DFT results

At the r²SCAN+rVV10 level, C₁₈H₂₀Br₂N₄O₆ (P1̄) shows a calculated band gap of 3.38 eV.